Compound, Space group, Method, Remark, Result
LaFe₂SbO₆, "R32, #155", SevenNet-0 (machine-learned potential), not the ground state, "cell volume V (hexagonal axes, Z = 3) 365.2 Å³"
β-V₃S, -, r2SCAN, -, cell volume V 398.1 Å³; number of formula units Z 8